First-principles data

[r2SCAN meta-GGA] Fe₃N₂S [Imm2, orthorhombic]: largest atomic moment = 3.11 μB, magnetisation = 0.00 T, size of the spin polarisation at Fermi level = 0.00 %, lead of parallel spins over the best other order = -368 meV per magnetic atom
[r2SCAN meta-GGA] calcium nitride bromide [R-3m, rhombohedral]: quadrupole coupling size (N) = 0.480 MHz, highest NQR line (N) = 0.360 MHz, field gradient Vzz (Br) = 9.85 ×10²¹ V/m², field gradient's asymmetry (Br) = 0.00, quadrupole coupling size (Br) = 73.5 MHz, highest NQR line (Br) = 36.8 MHz
[r2SCAN meta-GGA] MgHfPdPt [F-43m, cubic]: mean Bader basin volume (Mg) = 5.4 Å³, mean Bader basin volume (Hf) = 13.1 Å³, mean Bader basin volume (Pd) = 22.2 Å³, mean Bader basin volume (Pt) = 27.1 Å³
[r²SCAN shifted to the HSE06 gap] RbK₂GeF₈ [P2/m, monoclinic]: refractive index at long wavelengths = 1.43, electronic permittivity = 2.05, refractive index at 589 nm = 1.44, birefringence at long wavelengths = 0.125, birefringence at 589 nm = 0.150, Abbe number = 42
[r2SCAN meta-GGA] HfMnGa2 [P4/mmm]: electrons per atom (filled shells, Hf 5d) = 3.4, band centre from the Fermi level (filled shells, Hf 5d) = -2.43 eV, electrons per atom (filled shells, Mn 3d) = 5.6, band centre from the Fermi level (filled shells, Mn 3d) = -2.83 eV, electrons per atom (filled shells, Ga 4s) = 1.1, band centre from the Fermi level (filled shells, Ga 4s) = -6.99 eV
[r2SCAN meta-GGA] Y₄Al₅Si₆ [Cmc2₁, orthorhombic]: resistivity times mean free path along worst axis = 52.6 ×10⁻¹⁶ Ω m²
[r2SCAN meta-GGA] Nd₂CuScS₅ [Cmc2₁, orthorhombic]: electron mass (along a) = 1.1 m_e, electron mass (along c) = 1.1 m_e, electron mass (along b) = 5.7 m_e
[r2SCAN meta-GGA] La₂Mn₃IrSi₄ [P-4m2, tetragonal]: volume = 18.2 Å³ per atom